First-principles data

## LaScTe3 (space group Pnma)
r²SCAN+rVV10 results
rms displacement at 298 K (Te, a): 0.104 Å
rms displacement at 298 K (Te, b): 0.108 Å
rms displacement at 298 K (Te, c): 0.114 Å

## BaCuO2(O2) (space group P-1)
DFT (r2SCAN) results
rms displacement at 298 K (Ba, a): 0.099 Å
rms displacement at 298 K (Ba, b): 0.097 Å
rms displacement at 298 K (Ba, c): 0.113 Å
rms displacement at 298 K (Cu, a): 0.110 Å
rms displacement at 298 K (Cu, b): 0.088 Å
rms displacement at 298 K (Cu, c): 0.104 Å

## NiAs-type CrSb (space group P63/mmc)
DFT (r2SCAN) results
rms displacement at 298 K (Cr, c): 0.076 Å
rms displacement at 298 K (Cr, perpendicular to c): 0.079 Å
rms displacement at 298 K (Sb, c): 0.086 Å
rms displacement at 298 K (Sb, perpendicular to c): 0.075 Å

## ZnSiSb2 (space group I-42d)
r²SCAN+rVV10 results
rms displacement at 298 K (Zn, c): 0.117 Å
rms displacement at 298 K (Zn, perpendicular to c): 0.116 Å
rms displacement at 298 K (Si, c): 0.095 Å
rms displacement at 298 K (Si, perpendicular to c): 0.099 Å
rms displacement at 298 K (Sb, c): 0.098 Å
rms displacement at 298 K (Sb, perpendicular to c): 0.098 Å

## SrIrTeO6 (space group P-31c)
DFT (r2SCAN) results
rms displacement at 298 K (Sr, c): 0.076 Å
rms displacement at 298 K (Sr, perpendicular to c): 0.092 Å
rms displacement at 298 K (Ir, c): 0.077 Å
rms displacement at 298 K (Ir, perpendicular to c): 0.059 Å
rms displacement at 298 K (Te, c): 0.077 Å
rms displacement at 298 K (Te, perpendicular to c): 0.061 Å

## RbMnP (space group P4/nmm)
r²SCAN+rVV10 results
rms displacement at 298 K (Rb, c): 0.122 Å
rms displacement at 298 K (Rb, perpendicular to c): 0.124 Å
rms displacement at 298 K (Mn, c): 0.109 Å
rms displacement at 298 K (Mn, perpendicular to c): 0.090 Å
rms displacement at 298 K (P, c): 0.110 Å
rms displacement at 298 K (P, perpendicular to c): 0.091 Å

## scheelite LiLuF4
DFT (r2SCAN) results
rms displacement at 298 K (Li, c): 0.127 Å
rms displacement at 298 K (Li, perpendicular to c): 0.103 Å
rms displacement at 298 K (Lu, c): 0.067 Å
rms displacement at 298 K (Lu, perpendicular to c): 0.077 Å
rms displacement at 298 K (F, c): 0.099 Å
rms displacement at 298 K (F, perpendicular to c): 0.103 Å

## sillimanite (Al2SiO5)
DFT (r2SCAN) results
rms displacement at 298 K (Al, a): 0.065 Å
rms displacement at 298 K (Al, b): 0.054 Å
rms displacement at 298 K (Al, c): 0.062 Å
rms displacement at 298 K (Si, a): 0.061 Å
rms displacement at 298 K (Si, b): 0.052 Å
rms displacement at 298 K (Si, c): 0.059 Å

## CaLaFeTaO6 (space group Pc)
r²SCAN+U results
rms displacement at 298 K (Fe, a): 0.073 Å
rms displacement at 298 K (Fe, b): 0.072 Å
rms displacement at 298 K (Fe, c): 0.072 Å
rms displacement at 298 K (Ta, a): 0.062 Å
rms displacement at 298 K (Ta, b): 0.062 Å
rms displacement at 298 K (Ta, c): 0.062 Å

## DyGaO3 (space group Pnma)
DFT (r2SCAN) results
rms displacement at 298 K (O, a): 0.071 Å
rms displacement at 298 K (O, b): 0.073 Å
rms displacement at 298 K (O, c): 0.072 Å

## NiPt3 (space group P4/mmm)
DFT (r2SCAN) results
rms displacement at 298 K (Ni, c): 0.066 Å
rms displacement at 298 K (Ni, perpendicular to c): 0.073 Å
rms displacement at 298 K (Pt, c): 0.067 Å
rms displacement at 298 K (Pt, perpendicular to c): 0.063 Å

## CdPtCl6 (space group P-31c)
r²SCAN+rVV10 results
rms displacement at 298 K (Cd, c): 0.177 Å
rms displacement at 298 K (Cd, perpendicular to c): 0.133 Å
rms displacement at 298 K (Pt, c): 0.126 Å
rms displacement at 298 K (Pt, perpendicular to c): 0.121 Å
rms displacement at 298 K (Cl, c): 0.155 Å
rms displacement at 298 K (Cl, perpendicular to c): 0.154 Å

## Ba2La(CO3)3F (space group P21/m)
DFT (r2SCAN) results
rms displacement at 298 K (C, a): 0.087 Å
rms displacement at 298 K (C, b): 0.085 Å
rms displacement at 298 K (C, c): 0.091 Å
rms displacement at 298 K (O, a): 0.108 Å
rms displacement at 298 K (O, b): 0.101 Å
rms displacement at 298 K (O, c): 0.117 Å

## 12R-Ba4ZrRu3O12
DFT (r2SCAN) results
rms displacement at 298 K (O, c): 0.091 Å
rms displacement at 298 K (O, perpendicular to c): 0.093 Å

## Cu2Mg11O13 (space group C2/m)
DFT (r2SCAN) results
rms displacement at 298 K (O, a): 0.066 Å
rms displacement at 298 K (O, b): 0.065 Å
rms displacement at 298 K (O, c): 0.067 Å

## K3Ni2F7 (space group I4/mmm)
r²SCAN+U results
rms displacement at 298 K (K, c): 0.105 Å
rms displacement at 298 K (K, perpendicular to c): 0.119 Å
rms displacement at 298 K (Ni, c): 0.078 Å
rms displacement at 298 K (Ni, perpendicular to c): 0.073 Å
rms displacement at 298 K (F, c): 0.110 Å
rms displacement at 298 K (F, perpendicular to c): 0.115 Å